[r2SCAN meta-GGA] orthorhombic Ta3 Ti1 (space group Cmmm, No. 65), in the unit cell of TiMo₃: density of states N(E) averaged over approximately EF ± 0.2 eV = 1.343 states/eV per atom, average vF = 4.032 10⁵ m/s, directionally averaged bare plasma frequency = 7.326 eV, ρ × λ (directional average) = 4.968 10⁻¹⁶ Ω m²
[a model fitted to full electron-phonon transport (PBEsol, on bands fitted to HSE06's, with spin-orbit coupling)] tetragonal Al2 Li1 Na1 Te4 (space group I-4, No. 82), carriers: holes: optimised power factor S²σ for hole doping (directional mean, model calibrated on full matrix elements) = 4.1 μW/(cm K²)